First-principles data

crystal & space group & case & theory & remark & result \\
\hline
rock salt MnN & - & Pt as a dilute alloying solute & r2SCAN & it replaces Mn; with a chemical potential of -0.57 eV for the replaced atom & enthalpy of solution from the pure element 3.44 eV \\
Co3Ga2Ge & Cmmm & dilute Fe solute & r2SCAN & it replaces Ge; with a chemical potential of -0.21 eV for the replaced atom & enthalpy of solution from the pure element -1.04 eV \\
BaIrP & P2₁3 & Pd as a dilute alloying solute & r2SCAN & it replaces Ir; with a chemical potential of -0.79 eV for the replaced atom & enthalpy of solution from the pure element -1.09 eV \\
face-centered cubic Au & - & Sn as a dilute alloying solute & r2SCAN & it replaces Au & enthalpy of solution from the pure element 0.09 eV; dissolution enthalpy under solute-saturated conditions 0.35 eV; volume change 5.1 Å³ per solute atom; strongest solute–vacancy binding energy among neighboring sites 0.18 eV \\
CrB-type WB & - & dilute La atom occupying a W lattice site (LaW) & r2SCAN & with a chemical potential of -0.35 eV for the replaced atom & enthalpy of solution from the pure element 4.75 eV \\